DFT-PBEsol gives a (010)-oriented surface of Zr5TiZn6 (space group Cmmm) (13.8 Å film) a work function of 4.02 eV.
BEEF-vdW gives Fe3Mn (space group P2/m) (remark: without LO-TO splitting) a highest zone-center phonon frequency of 318 cm-1.
r²SCAN+rVV10 gives Ba2InBi2 (space group Cmc21) an absorption of a small sphere in water (400 to 700 nm) of 11 μm²/μm³ and an absorption of a small sphere in water (700 to 1350 nm) of 4.3 μm²/μm³.
DFT-r2SCAN gives La2Rh3PdSn4 (space group P-4m2) an electrons per atom (filled shells, Pd 4d) of 9.3, a band centre from the Fermi level (filled shells, Pd 4d) of -3.37 eV, an electrons per atom (filled shells, Sn 5s) of 1.3, a band centre from the Fermi level (filled shells, Sn 5s) of -7.82 eV, an electrons per atom (filled shells, Sn 5p) of 2.6 and a band centre from the Fermi level (filled shells, Sn 5p) of -2.95 eV.
DFT-r2SCAN predicts that ZnBeS2 (space group Pmn21) has a mean Bader charge (Zn) of 0.96 e, a mean Bader charge (Be) of 1.68 e and a mean Bader charge (S) of -1.32 e.
r²SCAN+rVV10 with HSE06 band edges predicts that Rh (111) on top of corundum-structured Al2O3 (01−12) has an electron barrier of 4.36 eV.
DFT-r2SCAN gives CaScZr2N4 (space group Imma) a field gradient Vzz (Ca) of 0.97 ×10²¹ V/m², a field gradient's asymmetry (Ca) of 0.31, a quadrupole coupling size (Ca) of 0.954 MHz, a highest NQR line (Ca) of 0.202 MHz, a field gradient Vzz (Sc) of 0.76 ×10²¹ V/m² and a field gradient's asymmetry (Sc) of 0.54.
r²SCAN shifted to the HSE06 gap with spin–orbit coupling gives Rb2PbZnF6 (space group Fm-3m) a refractive index at long wavelengths of 1.61, an electronic permittivity of 2.58, a refractive index at 589 nm of 1.63, a Abbe number of 38, an onset of direct absorption at 1 per μm of 5.51 eV and a theoretical onset above band gap of 0.43 eV.
DFT-HSE06 gives NaLiBeS2 (space group P3m1) a theoretical least direct gap of 4.23 eV.
DFT-r2SCAN gives V2O5 (space group P-4m2) a shear modulus of 40 GPa and a Young's modulus of 101 GPa.
r²SCAN+U gives FeSO3 (space group Pnma) an energy above hull of 105 meV/atom and a density of 3.99 g/cm³.
DFT-r2SCAN predicts that Ag6SbF12 (space group R-3) has a mean phonon frequency of 197 cm-1, a Debye temperature of the mean phonon frequency of 379 K, a widest phonon gap of 172 cm-1, a zero point energy of 36.7 meV/atom and an isochoric specific heat at 298 K of 0.427 J/(g K).